Computed values

Pt2YB [P6_222] was studied in r²SCAN, where its mean on site force constant (Y) equals 122 N/m, its mean on site force constant (Pt) equals 172 N/m and its mean on site force constant (B) equals 201 N/m. elpasolite cesium silver antimony chloride was studied in r²SCAN+rVV10, where its mean on site force constant (Cs) equals 18 N/m, its mean on site force constant (Ag) equals 52 N/m, its mean on site force constant (Sb) equals 133 N/m and its mean on site force constant (Cl) equals 42 N/m.